CaP2S6 [C2/c] | r²SCAN | Frohlich coupling strength for holes 2.92 | polaron binding energy for holes 93 meV | hole polaron effective mass 3.7 m_e | ⟨ħω_LO⟩ 30 meV